We ran PET-MAD, harmonic (on a structure that the potential relaxed and DFT didn't) on LiNb2Se6Ta (space group P6_322) and found that its upper-to-lower edge frequency ratio of the lowest phonon band gap (machine-learning potential, 1 if no gap) is 1.13, its ZPE (MLIP) is 30.9 meV per atom, its harmonic lattice entropy at 298 K from ML force field phonons is 340 J/(mol K) and its harmonic heat capacity at 298 K by a learned potential is 235 J/(mol K). We ran a learned potential, harmonic, on a structure that the potential relaxed and DFT didn't on BaBiCaH (space group P-6m2) (element: Ba) and found that its upper-to-lower edge frequency ratio of the lowest phonon band gap (machine-learning potential, 1 if no gap) is 1.25, its ZPE (MLIP) is 45.7 meV per atom, its harmonic lattice entropy at 298 K from ML force field phonons is 144.8 J/(mol K), its MLIP-predicted mean barium phonon frequency is 72 cm-1 and its single-axis rms vibrational amplitude of barium at 298 K with a machine learning interatomic potential is 0.122 Å. We ran PET-MAD, harmonic (on a structure that the potential relaxed and DFT didn't) on AgBr6Nb (space group R-3) and found that its upper-to-lower edge frequency ratio of the lowest phonon band gap (machine-learning potential, 1 if no gap) is 1.19, its ZPE (MLIP) is 19.9 meV per atom, its harmonic lattice entropy at 298 K from ML force field phonons is 374.4 J/(mol K) and its harmonic heat capacity at 298 K by a learned potential is 193.6 J/(mol K). When CoGeLi (space group P4/nmm) is calculated with PET-OMat, harmonic, on a structure that the potential relaxed and DFT didn't, the upper-to-lower edge frequency ratio of the lowest phonon band gap (machine-learning potential, 1 if no gap) is 1, the ZPE (MLIP) is 42.0 meV per atom and the harmonic lattice entropy at 298 K from ML force field phonons is 79.8 J/(mol K). We ran PET-MAD, harmonic, on a structure that the potential relaxed and DFT didn't on Cl2IZr3 (space group C2/m) and found that its upper-to-lower edge frequency ratio of the lowest phonon band gap (machine-learning potential, 1 if no gap) is 1.06, its ZPE (MLIP) is 30.3 meV per atom and its harmonic lattice entropy at 298 K from ML force field phonons is 205.2 J/(mol K). We ran PET-MAD, harmonic (on a structure that the potential relaxed and DFT didn't) on CInTi2 MAX phase (element: In) and found that its upper-to-lower edge frequency ratio of the lowest phonon band gap (machine-learning potential, 1 if no gap) is 1.04, its ZPE (MLIP) is 56.4 meV per atom, its harmonic lattice entropy at 298 K from ML force field phonons is 91.6 J/(mol K), its harmonic heat capacity at 298 K by a learned potential is 81.2 J/(mol K), its MLIP-predicted mean indium phonon frequency is 116 cm-1 and its single-axis rms vibrational amplitude of indium at 298 K with a machine learning interatomic potential is 0.077 Å. When Al2LaPr (space group Fm-3m) is calculated with a learned potential, harmonic, on a structure that the potential relaxed and DFT didn't, the upper-to-lower edge frequency ratio of the lowest phonon band gap (machine-learning potential, 1 if no gap) is 1.53, the ZPE (MLIP) is 27.8 meV per atom and the harmonic lattice entropy at 298 K from ML force field phonons is 150.8 J/(mol K). When LiAlSi3O8 (space group Pc) (element: Li) is calculated with a learned potential, harmonic, on a structure that the potential relaxed and DFT didn't, the upper-to-lower edge frequency ratio of the lowest phonon band gap (machine-learning potential, 1 if no gap) is 1.09, the ZPE (MLIP) is 99.2 meV per atom, the harmonic lattice entropy at 298 K from ML force field phonons is 181 J/(mol K), the MLIP-predicted mean lithium phonon frequency is 262 cm-1 and the single-axis rms vibrational amplitude of lithium at 298 K with a machine learning interatomic potential is 0.159 Å. We ran PET-MAD, harmonic (on a structure that the potential relaxed and DFT didn't) on BaMg2Tl2 (space group I4/mmm) (element: Ba) and found that its upper-to-lower edge frequency ratio of the lowest phonon band gap (machine-learning potential, 1 if no gap) is 1.48, its ZPE (MLIP) is 21.4 meV per atom, its harmonic lattice entropy at 298 K from ML force field phonons is 221.5 J/(mol K), its harmonic heat capacity at 298 K by a learned potential is 120.5 J/(mol K), its MLIP-predicted mean barium phonon frequency is 75 cm-1 and its single-axis rms vibrational amplitude of barium at 298 K with a machine learning interatomic potential is 0.111 Å. We ran PET-MAD, harmonic (on a structure that the potential relaxed and DFT didn't) on C2CaLiN (space group P1) and found that its upper-to-lower edge frequency ratio of the lowest phonon band gap (machine-learning potential, 1 if no gap) is 1.03, its ZPE (MLIP) is 90.2 meV per atom, its harmonic lattice entropy at 298 K from ML force field phonons is 90.5 J/(mol K) and its harmonic heat capacity at 298 K by a learned potential is 88.0 J/(mol K). When La3O4 (space group P-3m1) is calculated with PET-MAD, harmonic (on a structure that the potential relaxed and DFT didn't), the upper-to-lower edge frequency ratio of the lowest phonon band gap (machine-learning potential, 1 if no gap) is 1, the ZPE (MLIP) is 44.6 meV per atom, the harmonic lattice entropy at 298 K from ML force field phonons is 193.2 J/(mol K) and the harmonic heat capacity at 298 K by a learned potential is 152.6 J/(mol K). When CrH9Pu (space group P-6m2) is calculated with PET-OMat, harmonic (on a structure that the potential relaxed and DFT didn't), the upper-to-lower edge frequency ratio of the lowest phonon band gap (machine-learning potential, 1 if no gap) is 1.36, the ZPE (MLIP) is 182.0 meV per atom, the harmonic lattice entropy at 298 K from ML force field phonons is 94 J/(mol K) and the harmonic heat capacity at 298 K by a learned potential is 96 J/(mol K). We ran PET-OMat, harmonic (on a structure that the potential relaxed and DFT didn't) on H3IrSc (space group P-3m1) (element: H) and found that its upper-to-lower edge frequency ratio of the lowest phonon band gap (machine-learning potential, 1 if no gap) is 1.15, its ZPE (MLIP) is 130.5 meV per atom, its harmonic lattice entropy at 298 K from ML force field phonons is 77.5 J/(mol K), its harmonic heat capacity at 298 K by a learned potential is 70.0 J/(mol K), its MLIP-predicted mean hydrogen phonon frequency is 1053 cm-1 and its single-axis rms vibrational amplitude of hydrogen at 298 K with a machine learning interatomic potential is 0.166 Å. We ran PET-OMat, harmonic (on a structure that the potential relaxed and DFT didn't) on Cr2Li3O5 (space group P1) and found that its upper-to-lower edge frequency ratio of the lowest phonon band gap (machine-learning potential, 1 if no gap) is 1, its ZPE (MLIP) is 68.8 meV per atom, its harmonic lattice entropy at 298 K from ML force field phonons is 156 J/(mol K) and its harmonic heat capacity at 298 K by a learned potential is 190 J/(mol K). When Lu2SnTe4 (space group Pnma) is calculated with PET-MAD, harmonic, on a structure that the potential relaxed and DFT didn't, the upper-to-lower edge frequency ratio of the lowest phonon band gap (machine-learning potential, 1 if no gap) is 1, the ZPE (MLIP) is 16.8 meV per atom and the harmonic lattice entropy at 298 K from ML force field phonons is 337.4 J/(mol K). We ran a learned potential, harmonic, on a structure that the potential relaxed and DFT didn't on Al2CaO8Si2 (space group P321) (element: Ca) and found that its upper-to-lower edge frequency ratio of the lowest phonon band gap (machine-learning potential, 1 if no gap) is 1.05, its ZPE (MLIP) is 94.4 meV per atom, its harmonic lattice entropy at 298 K from ML force field phonons is 188 J/(mol K), its MLIP-predicted mean calcium phonon frequency is 191 cm-1 and its single-axis rms vibrational amplitude of calcium at 298 K with a machine learning interatomic potential is 0.086 Å. As measured, Al2CaO8Si2 (anorthite, P-1) has a standard entropy of 199 J/(mol K) (298 K).